Computed values

With r²SCAN+rVV10, we obtain for Rb4AuBrCl2 [I4/mmm] an abs(CQ) for Cl of 0.107 MHz and a max. NQR freq. (Cl) of 0.054 MHz.

Calculations on Sc2Cu2Zn3 [C2/m, monoclinic] with r2SCAN meta-GGA yield a cell volume per atom of 16 Å³ per atom.

Calculations on Sr6ZnNb2O12 [C2/m, monoclinic] with r2SCAN meta-GGA yield a shortest Nb–O bond length of 1.91 angstrom, a shortest Zn–O bond length of 2.05 angstrom and a shortest Sr–O bond length of 2.36 angstrom.

Calculations on the Ca2Sn2S5(100) surface [Cmc2_1, orthorhombic] (Ca2Sn2S5 termination above Ca2Sn2S5, from the bulk band edges) with HSE06 hybrid DFT yield a surface IP of 5.6 eV.

With r2SCAN meta-GGA, we obtain for Sc3RhS6 [R-3, rhombohedral] a high-frequency relative permittivity of 11.2, a lattice contribution to the static dielectric constant of 8.92, a refractive index (RI) of 3.34, an optical birefringence of 0.260, a R (below Eg) of 0.291 and an electronic polarizability αe of 36.5 Å³ per formula unit.

Calculations on LiAl(CO3)2·10H2O [P-1, triclinic] with r²SCAN+rVV10 yield a shear modulus of 13.1 GPa and a Young's modulus E of 32.4 GPa.

With r²SCAN with HSE06 band edges, we obtain for crystalline Ti3ZrN4 on an a-HfO2 substrate, with 4.5 interfacial O atoms per nm² (remark: a learned potential made the glass; doubtful) a p-type Schottky barrier of 3.393 eV.

With a fit to the RPA's screening (on r²SCAN's bands), we obtain for Na3Ca3AlP4 [P63mc] an inverse screening length μ of 1.15 Å⁻¹.

Calculations on HfNBr on PbI2 with HSE06 with r²SCAN's spin-orbit shift yield a computed bandgap of the bottom layer of 2.54 eV and a computed bandgap of the top layer of 2.97 eV.

With r2SCAN meta-GGA, we obtain for Be2AlPN4 [I-4] a D_calc of 3.26 g cm⁻³, an E_compound − E_competing phases of 19 meV atom⁻¹ and a cohesive energy Ec of 5.49 eV per atom.

With r2SCAN meta-GGA, we obtain for Nb2W3B2 [C2/m, monoclinic] a Bader volume averaged over Nb sites of 13.2 Å³, a Bader volume averaged over W sites of 16.2 Å³ and a Bader volume averaged over B sites of 9.9 Å³.

Calculations on the denningite-type MnTe2O5(110) surface with r²SCAN+U yield a surface energy per unit area of 0.6 J/m².

Calculations on CrB-type CaSi with r2SCAN meta-GGA yield a ħΩ_p of 2.7 eV, an rms Fermi velocity of 0.44 ×10⁶ m/s, a logarithmic moment ωln of the Eliashberg function of 24 meV, an Allen–Dynes root-mean-square phonon frequency ω2 of 27 meV, a λ⟨ω²⟩ of 180 meV² and a phonon energy at 50% of the integrated e-ph coupling strength λ of 25 meV.

With r²SCAN+rVV10 shifted to the HSE06 gap, we obtain for Cs4GeBr6 [R-3c] a direct absorption onset at α = 1 μm⁻¹ of 4.37 eV, a computed blueshift of the absorption onset from the bandgap of 0.03 eV, a direct absorption onset at α = 10 μm⁻¹ of 4.50 eV, an α at 589 nm (direct transitions only) of 0.00 per μm and an ideal solar cell efficiency η (thickness L = 0.5 μm, direct absorption) of 0.0 %.

Calculations on Pt2CuIn [P4/mmm, tetragonal] with WC yield an average DOS within approximately ±0.2 eV of the Fermi level of 0.258 states/eV per atom and an avg. Fermi velocity vF of 6.027 10⁵ m/s.

With MS1, we obtain for CsAg2Cl3 [Immm, orthorhombic] a computed band gap Eg of 2.2 eV.

Calculations on the (100) surface of TmCoGa3 [Pnma] with r2SCAN meta-GGA yield a surface energy per unit area of 1.4 J/m².

Calculations on Y6AuTe5 [C2/m, monoclinic] with r²SCAN+rVV10 yield a CIELAB lightness L* of 60, an a* value of 6, a b* of 7 and a chroma (C*ab) of 9.

Calculations on antifluorite Li2Te [Fm-3m] with the relaxation of a second structure type (r²SCAN) yield an electronic energy gap (DFT, rutile-type structure) of 2.58 eV.

With r2SCAN meta-GGA, we obtain for Ti3TaGe2C2 [P3m1] a Ti 3d orbital occupancy per atom of 2.9, an EF-referenced center of mass of the occupied Ti 3d partial DOS of -2.78 eV, a Ta 5d orbital occupancy per atom of 4.0, a Ge 4s orbital occupancy per atom of 1.5, an EF-referenced center of mass of the occupied Ge 4s partial DOS of -8.98 eV and a Ge 4p orbital occupancy per atom of 2.9.

With r²SCAN+rVV10, we obtain for K2LiInAs2 [Cmce] (at 300 K) a size of cubic forces relative to harmonic forces in per cent for classical thermal motion of 24, a percentage share of four-phonon interactions in the scattering of heat-conducting phonons of 6 and a coherence contribution to lattice thermal conductivity in percent of 7.

With r²SCAN+rVV10 with HSE06 band edges, we obtain for Mn replacing Ga in Ga4SnSb2Se [I-42m, tetragonal] (in the growth that favours it most) (remark: further charges may be stable) a defect formation energy at the valence band maximum (q = 0) of 1.43 eV and a defect formation energy at the valence band maximum (q = -1) of 1.53 eV.

With SCAN, we obtain for NiAs2 [Pnnm, orthorhombic] (on the lattice of NiP2) an average DOS within approximately ±0.2 eV of the Fermi level of 0.265 states/eV per atom.

Calculations on interstitial Si in anatase TiO2 [I4_1/amd, tetragonal] with DD-RSH-CAM yield a ZPL energy for hole capture by the +3 charge state of 4.10 eV, a dFC (hole capture, initial charge state +3) of 1.29 eV, a mean energy of the phonons coupled to hole capture by a centre of charge +3 of 92 meV, a lower limit on the Huang–Rhys factor for hole capture by a center of charge +3 of 14.0 and a PL peak position for radiative hole capture by the +3 charge state of 2.81 eV.

Calculations on BaSn4 [Cmcm, orthorhombic] with r2SCAN meta-GGA yield a C11 of 62.9 GPa, a C12 of 36.1 GPa, a C13 of 35.7 GPa, a C22 of 70.9 GPa, a C23 of 22.6 GPa and a C33 of 59.3 GPa.

With r²SCAN with HSE06 band edges, we obtain for Lu on Ge's site in Lu2Ge2O7 [P-1] (site 2i at 0.23 0.94 0.35) a ZPL position for electron capture by a center of charge 0 of 3.55 eV, a relaxation energy for electron capture in charge state 0 of 1.26 eV, an avg. phonon energy (e⁻ capture at q = 0) of 58 meV, a S (Huang–Rhys, lower bound) for e⁻ capture at q = 0 of 21.7, a classical NMP barrier (e⁻ capture, initial charge state 0) of 1.05 eV and an emission peak energy for radiative electron capture in charge state 0 of 2.30 eV.

With r2SCAN meta-GGA, we obtain for Ni2HfTe2 [Pnma, orthorhombic] a computed band gap Eg of 0.0 eV.

With HSE06 hybrid DFT, we obtain for Hf2Zr2C [P-3m1] a computed band gap Eg of 0.0 eV.

Calculations on Ca5As4 [Cmce] with r²SCAN+rVV10 shifted to the HSE06 gap yield a computed blueshift of the absorption onset from the bandgap of 0.50 eV, a direct absorption onset at α = 10 μm⁻¹ of 2.65 eV, an α at 589 nm (direct transitions only) of 3.4 per μm and an ideal solar cell efficiency η (thickness L = 0.5 μm, direct absorption) of 16.5 %.

Calculations on Mg5Au2Ga [Pbam, orthorhombic] with r2SCAN meta-GGA yield a N_5d(EF) of Au in states/(eV·Au atom) of 0.033, a N_4s(EF) of Ga in states/(eV·Ga atom) of 0.046 and a N_4p(EF) of Ga in states/(eV·Ga atom) of 0.41.

Calculations on Fm-3m Ca(100) on Fm-3m MgO(100), fit 2 with r²SCAN+rVV10 yield a shortest film–substrate distance of 2.51 angstrom and an interface dipole (ID) of 1.21 eV.

With r2SCAN meta-GGA, we obtain for Y3Al2Si2 [Immm, orthorhombic] an avg. Bader charge (Y) of 1.53 e and an avg. Bader charge (Si) of -2.50 e.